Computed values

r2SCAN predicts that IrCa3 [Pnma] has a hyperbolic bandwidth of 0.00 eV and an average interband ε₂ between 800 and 2500 nm of 27.